Simulation summary

Q: What does r2SCAN+rVV10 give for CH5N5O (space group Fdd2)?
A: The mean Bader charge (C) is 1.87 e, the mean Bader charge (H) is 0.52 e, the mean Bader charge (O) is -1.30 e and the mean Bader charge (N) is -0.63 e.